Calculations on the 121Sb Mössbauer spectrum of Rb4CdSb2 (R-3m) with r2SCAN+rVV10 yield a Sb IS vs. InSb of 0.54 mm/s, a quadrupolar coupling constant at the Sb nucleus of -7.29 mm/s, an electric field gradient Vzz at Sb of 16.6 ×10²¹ V/m² and an electric field gradient asymmetry η at the antimony nucleus of 0.00.